Calculated properties

Formula	Symmetry	Method	Mean imaginary part of the interband dielectric function from 800 to 2500 nm
La2ScNi3Ge4	P-4m2	DFT (r2SCAN)	25